Computed values

Formula  Space group  Functional  Highest polar longitudinal optical phonon frequency [cm-1]
cadmium tetraphosphide (CdP₄)  P2₁/c, No. 14  DFT-r2SCAN  462
disodium pentasulfide (Na₂S₅)  Pnma, No. 62  DFT-r2SCAN  497
Ba3Sc2WO9  P-3m1  DFT-r2SCAN  772
Ti2Pd2GaSb  I-42d  DFT-r2SCAN  272